DFT results

## Sr2TcO4 (space group I4/mmm)
r2SCAN results
magnetic moment: 0.00 μB per formula unit

## copper metaborate (space group C2/c)
SCAN results
remark: not the ground state
magnetic moment: 1.00 μB per formula unit

## ScPt3H (space group Pm-3m)
r2SCAN results
net magnetic moment: 0.00 μB/formula unit

## V2TeO6 (space group P42/mnm)
r2SCAN results
total spin moment: 0.00 μB per formula unit

## AgZnGaS3 (space group Cm)
r2SCAN results
magnetic moment: 0.00 μB/formula unit

## scandium(III) sulfide (space group Fddd)
HSE06 results
magnetic moment: 0.00 μB per formula unit

## Ta2VMn3 (space group P63/mmc)
r2SCAN results
remark: doubtful; other calculations of this phase find no net moment
total magnetization per formula unit: 4.16 μ_B

## Rb3BrF (space group P3m1)
rev-vdW-DF2 results
magnetic moment per formula unit: 0.00 μB

## tetragonal Fe2B (space group I4/mcm)
v2-sregTM results
total magnetic moment: 4.16 μB per formula unit

## Li2NiAuO4 (space group I4/mmm)
r2SCAN+U results
magnetic moment per formula unit: 0.00 μB

## Mn2ZrTiO6 (space group R3)
HSE06 results
remark: not the ground state
magnetic moment: 10.0 μB per formula unit

## orthorhombic barium chloride (space group Pnma)
r2SCAN results
total spin moment: 0.00 μB per formula unit

## Zr2Co (space group C2/m)
r2SCAN results
magnetic moment: 0.00 μB per formula unit

## Cu2MnSnTeSe3 (space group Cm)
r2SCAN results
remark: other calculations of this phase find no net moment
total magnetic moment: 4.99 μB per formula unit

## CaAgSi2 (space group Cmcm)
r2SCAN results
total magnetization per formula unit: 0.00 μ_B

## Na2TiN2 (space group P4_2/mcm)
HSEsol results
net magnetic moment: 0.00 μB/formula unit